At the HSE06 hybrid DFT level, interstitial O in CaAl4O7 (space group C2/c) (remark: further charges may be stable) shows a (−/0) CTL above the VBM of 2.68 eV, a (−/0) CTL below the CBM of 3.14 eV, a (2−/−) CTL above the VBM of 2.83 eV and a (2−/−) CTL below the CBM of 3.00 eV.